DFT results

formula & space group & theory & lowest optical phonon at the zone centre (negative if imaginary) [cm⁻¹] \\
\hline
NbAs & I41md & N12 & 153.1 \\
CaMgAu2Ga & I-4m2 & BEEF-vdW & 49.04 \\